First-principles data

With r2SCAN+D4, we obtain for LiAg [P4/mmm] (remark: doubtful: the cell and its end members may not have kept one structure) a mixing energy relative to Li and Ag in the Fm-3m structure of -149.3 meV per atom.